Simulation summary

formula & space group & theory & conventional cell volume [Å³] & number of formula units Z \\
\hline
C$_2$H$_7$N & #14 & r²SCAN+rVV10 & 285.6 & 4 \\